Computed values

CdI2-type rhodium ditelluride, orbitals: Rh Te by r²SCAN+rVV10 → isolated-layer ionization energy IE (work function if metallic) 5.20 eV, vacuum potential step across an isolated monolayer 0.00 eV, theoretical E<sub>g</sub>(monolayer) − E<sub>g</sub>(bulk) 0.00 eV, net magnetic moment per unit area of a freestanding monolayer 0 μB per nm², E<sub>exf</sub> per unit area 44.7 meV Å⁻²
HgZnSi<sub>2</sub>Bi<sub>4</sub> (space group I-4) by SevenNet-l3i5 (machine-learned potential) → mean atomic volume 34.0 Å3/atom
MnCdSSe (space group Pmm2), constrained to the CdZnSSe lattice by PBEsol+DMFT → largest screened d-shell local moment in the paramagnetic phase 4.749 Bohr magnetons, largest unscreened (instantaneous) d-shell local moment 4.775 Bohr magnetons
bcc iron by r²SCAN + spin-orbit coupling → m<sub>L</sub>(Fe) with spins along the a direction 0.037 Bohr magnetons
U<sub>3</sub>K<sub>4</sub>Si<sub>4</sub>O<sub>17</sub> (space group C2/m) by r²SCAN+U → magnetic moment per atom 0.00 μB per atom
CuAgAsO<sub>4</sub> (space group I-4) by r2SCAN → maximum site-projected spin moment 0.660 Bohr magnetons
CrBaNaF<sub>6</sub> (space group P312) by r²SCAN+U → mean atomic volume 16.1 Å3/atom
GaIn<sub>4</sub>CuO<sub>8</sub> (space group F-43m) by PBEsol → maximum site-projected spin moment 0.255 Bohr magnetons
TaGe (space group Cmmm) by PBEsol → electronic DOS in a window of about ±0.4 eV centered on the Fermi energy 0.820 states/eV per atom
CmAs(001) (space group Fm-3m), film thickness 5.8 Å by optB86b-vdW+SOC → magnetic moment per atom 3.30 μB per atom
Sn<sub>2</sub>Al<sub>3</sub>ZnY<sub>3</sub> (space group P-62m) by r2SCAN → average Bader charge of Y 1.53 e, average Bader charge of Zn -1.32 e, average Bader charge of Al 0.20 e, average Bader charge of Sn -1.93 e
Al<sub>4</sub>Ag<sub>5</sub> (space group C2/m) by r2SCAN → Re(ε) at 633 nm -15, absorptive part ε<sub>2</sub> of the complex permittivity for 633 nm light 21
Ag<sub>2</sub>Yb<sub>3</sub> (space group P4/mbm) by r2SCAN → average Bader charge of Yb 1.02 e, average Bader charge of Ag -1.53 e
Ga<sub>7</sub>Ag<sub>2</sub>Sr<sub>3</sub> (space group C2/m), neutral Ga vacancy (VGa) (7-fold site), simulation box of 36 atoms by PBEsol → electronic DOS in a window of about ±0.4 eV centered on the Fermi energy 0.406 states/eV per atom
MoErO<sub>4</sub>Cl (space group C2/m), Mg on the Er site (MgEr) by HSE06 (remark: 4f levels left out) → donor level (+/0) above E<sub>v</sub> 0.60 eV, donor level (+/0) below E<sub>c</sub> 3.16 eV, acceptor level (0/-) above E<sub>v</sub> 1.12 eV, acceptor level (0/-) below E<sub>c</sub> 2.64 eV
MnCaKCl<sub>6</sub> (space group C2/c) by r²SCAN+U+rVV10 → magnetic moment per atom 0.44 μB per atom